Computed values

With r2SCAN, we obtain for hexagonal La6FeGe2 (P-62m) a logarithmic volume derivative of the magnetic moment of 1.23 and a modulus of hydrostatic compression of 47.8 GPa.